Computed values

NbMoTi4Si2C8 (Pm) was studied in GGA-PBEsol, where its unit cell volume equals 196.2 Å³, its number of atoms in the cell equals 16 and its volume per atom equals 12.26 Å³.